First-principles data

EAM (force field) run on Au1 Co2 Cu1 (No. 123) (remark: doubtful: it relaxed to a cell whose proportions differ from the given one's by over 8%) finished: shear modulus (Hill average) = 46.22 GPa, Young's modulus (Hill average) = 125.8 GPa, elastic constant C11 = 177.1 GPa, elastic constant C12 = 132.2 GPa, elastic constant C13 = 136.0 GPa, elastic constant C33 = 192.1 GPa
MACE-MPA-0 (machine-learned potential) run on Ti6Co5Ir (Immm) finished: shear modulus (Hill average) = 40.58 GPa, Young's modulus (Hill average) = 112.9 GPa, Poisson's ratio (Hill average) = 0.391, longitudinal speed of sound in a polycrystal = 5.367 km/s, transverse speed of sound in a polycrystal = 2.272 km/s, elastic Debye temperature = 320.2 K
PET-OMat-S (machine-learned potential) run on As2 Cd1 Cs2 Zn1 (No. 115) finished: shear modulus (Hill average) = 8.65 GPa, Young's modulus (Hill average) = 21.30 GPa, elastic constant C11 = 42.26 GPa, elastic constant C12 = 9.85 GPa, elastic constant C13 = 6.81 GPa, elastic constant C33 = 11.39 GPa
PET-OMat-S (machine-learned potential) run on K2NiH4 (I4/mmm) finished: shear modulus (Hill average) = 7.13 GPa, Young's modulus (Hill average) = 18.49 GPa, elastic constant C11 = 27.11 GPa, elastic constant C12 = 10.54 GPa, elastic constant C13 = 7.65 GPa, elastic constant C33 = 30.03 GPa
PET-OMAD-S+D3(BJ) (machine-learned potential) run on Al1 O6 Sc1 W1 (No. 149) finished: shear modulus (Hill average) = 90.39 GPa, Young's modulus (Hill average) = 233.0 GPa, elastic constant C11 = 353.9 GPa, elastic constant C12 = 151.3 GPa, elastic constant C13 = 119.7 GPa, elastic constant C33 = 223.4 GPa
r2SCAN run on Be1 Te4 Zn3 (No. 121) finished: shear modulus (Hill average) = 29.29 GPa, Young's modulus (Hill average) = 74.05 GPa, elastic constant C11 = 78.80 GPa, elastic constant C12 = 39.22 GPa, elastic constant C13 = 39.24 GPa
PET-MAD-S 1.6+D3(BJ) (machine-learned potential) run on Br6 Fr2 In1 Tl1 (No. 225) finished: shear modulus (Hill average) = 6.85 GPa, Young's modulus (Hill average) = 18.49 GPa, elastic constant C11 = 47.23 GPa, elastic constant C12 = 7.38 GPa, elastic constant C44 = 2.69 GPa, Poisson's ratio (Hill average) = 0.351
PET-OMat-S (machine-learned potential) run on Mn1 N2 Ni1 (No. 122) finished: shear modulus (Hill average) = 44.96 GPa, Young's modulus (Hill average) = 126.6 GPa, elastic constant C11 = 277.3 GPa, elastic constant C12 = 201.5 GPa, elastic constant C13 = 205.1 GPa, elastic constant C33 = 281.3 GPa